Computed values

At the r2SCAN level, Mg7Zr (P-6m2) shows a saturation magnetic polarisation J_s of 0.065 T and a spin polarisation at the Fermi level of -28 %.

According to r2SCAN+U, K3NpCl7 (Cm, No. 8) has a saturation magnetic polarisation J_s of 0.098 T.

At the r2SCAN level, CrIr3 (Pm-3m, No. 221) shows a saturation magnetic polarisation J_s of 0.28 T, an absolute DOS spin polarization at E_F of 46 % and a lowest energy among non-FM spin configurations, referenced to FM of 97 meV per magnetic atom.

At the r2SCAN level, ZrTiNi2Ge4 (P4mm, No. 99) shows a saturation magnetic polarisation J_s of 0.11 T and a spin polarisation at the Fermi level of 14 %.

At the r2SCAN level, V5FeRu2 (I4/mmm) shows a saturation magnetic polarisation J_s of 0.13 T and a spin polarisation at the Fermi level of 5 %.

According to r2SCAN+U, AcCr4Am3O12 (Pm) has a saturation magnetic polarisation J_s of 0.90 T.

At the r2SCAN level, CaEuNCl (R3m, No. 160) shows a saturation magnetic polarisation J_s of 1.02 T.

At the r2SCAN level, Ni7Pt5 (P1, No. 1) shows a saturation magnetic polarisation J_s of 0.58 T and a spin polarisation at the Fermi level of -58 %.

According to r2SCAN+U, Cs2KUCl6 (Fm-3m) has a saturation magnetic polarisation J_s of 0.094 T.

At the r2SCAN level, Th(BH4)3 (Fm-3c) shows a saturation magnetic polarisation J_s of 0.056 T and a spin polarisation at the Fermi level of 54 %.

According to r2SCAN, Na3Y2PuS6 (C2/m, No. 12) has a saturation magnetic polarisation J_s of 0.21 T.

According to r2SCAN, NiIr2Pt (I-4m2, No. 119) has a saturation magnetic polarisation J_s of 0.22 T and a spin polarisation at the Fermi level of -17 %.

At the r2SCAN level, Sr3Th2NpN6 (C2/m) shows a saturation magnetic polarisation J_s of 0.16 T.

According to r2SCAN+rVV10, RbEuCl3 (Pnma) has a saturation magnetic polarisation J_s of 0.51 T.

At the r2SCAN level, Y5Sc (Cm, No. 8) shows a saturation magnetic polarisation J_s of 0.25 T and a spin polarisation at the Fermi level of -4 %.

According to r2SCAN, Li2PuPd2P2 (R-3m, No. 166) has a saturation magnetic polarisation J_s of 0.51 T and a spin polarisation at the Fermi level of 70 %.

At the r2SCAN+U level, KTl2UBr6 (R3) shows a saturation magnetic polarisation J_s of 0.087 T.

According to r2SCAN, Zr2CoRu (Fm-3m) has a saturation magnetic polarisation J_s of 0.19 T and a spin polarisation at the Fermi level of 56 %.

According to r2SCAN+rVV10, C16H38Cl2CuN6O8 (P-1, No. 2) has a saturation magnetic polarisation J_s of 0.020 T.

According to r2SCAN, Sc2ZrCo3 (P-3m1, No. 164) has a saturation magnetic polarisation J_s of 0.17 T and a spin polarisation at the Fermi level of 47 %.

According to r2SCAN, LuNpO4 (R-3m) has a saturation magnetic polarisation J_s of 0.31 T.

At the r2SCAN level, La2Zn3In (Fmmm) shows a saturation magnetic polarisation J_s of 0.045 T and a spin polarisation at the Fermi level of 15 %.

According to r2SCAN+rVV10, C22H24CuN6O10 (P-1, No. 2) has a saturation magnetic polarisation J_s of 0.020 T.

At the r2SCAN+rVV10 level, C6H12CuN4OS2 (Cc) shows a saturation magnetic polarisation J_s of 0.042 T.

At the r2SCAN level, Ba7Pt3 (P63mc) shows a saturation magnetic polarisation J_s of 0.012 T and a spin polarisation at the Fermi level of 11 %.

According to r2SCAN, Co2PdPt8 (C2/m, No. 12) has a saturation magnetic polarisation J_s of 0.48 T and a spin polarisation at the Fermi level of -24 %.

At the r2SCAN level, Sr2Rh3Ir (R-3m) shows a saturation magnetic polarisation J_s of 0.088 T and a spin polarisation at the Fermi level of -19 %.

At the r2SCAN+U level, MnV5O12 (C2, No. 5) shows a saturation magnetic polarisation J_s of 0.38 T.

According to r2SCAN+U, KTlPuCl6 (Cc) has a saturation magnetic polarisation J_s of 0.17 T.

At the r2SCAN+U level, Sr3NiIrO6 (R-3c, No. 167) shows a saturation magnetic polarisation J_s of 0.078 T.

At the r2SCAN+rVV10 level, CsNaNpBr6 (P-31c) shows a saturation magnetic polarisation J_s of 0.095 T.

At the r2SCAN+U level, BaAg2MnV2O8 (P-3, No. 147) shows a saturation magnetic polarisation J_s of 0.30 T.